First-principles data

Task: estimate the GGA-PBEsol result for the (001) face of BaSeS3 in P2_1/m (film 6.8 angstroms in thickness).
Answer: E_surf 0.18 J/m²

Task: estimate the GGA-PBE result for the (010) face of CsPt in Cmcm.
Answer: E_surf 0.11 J/m²

Q: What does r2SCAN+rVV10 give for the (110) face of PbPo in Fm-3m?
A: The E_surf is 0.41 J/m².

Task: estimate the GGA-PBE result for the (10-17) face of LaThN2 in R-3m.
Answer: E_surf 1.01 J/m²

Q: What does DFT-LDA give for the (010) face of Nb2AsP in Imm2 (film 5.1 angstroms in thickness)?
A: The E_surf is 2.92 J/m².

Q: What does DFT-LDA give for the (100) face of W4BO in I-4m2 (film 4.4 angstroms in thickness) (remark: doubtful: it includes the strain energy of another functional's geometry)?
A: The E_surf is 2.30 J/m².

Q: What does r²SCAN give for the (100) face of CuAuO2 in C2/m?
A: The E_surf is 0.22 J/m².

Q: What does r²SCAN give for the (111) surface of Re3P7 in Im-3m?
A: The E_surf is 1.09 J/m².